First-principles data

crystal & symmetry & method & splitting of the top two valence bands [eV] \\
\hline
K5I4Cl & Immm & r²SCAN+rVV10 & 0.01 \\
CaSr8P6 & R-3 & r²SCAN+rVV10 & 0.61 \\
K3ClF6 & P2_1/c & r2SCAN meta-GGA & 0.00 \\
RbAgS2O8 & P-1 & r2SCAN meta-GGA & 0.04 \\
RhBa6N2Br3 & C2/m & r²SCAN+rVV10 & 0.01 \\
C12H23Al2NO & P-1 & r²SCAN+rVV10 & 0.02 \\
C12H8Br2N2O2 & P2_1/c & r²SCAN+rVV10 & 0.00 \\
PF5 & P63/mmc & r²SCAN+rVV10 & 0.00 \\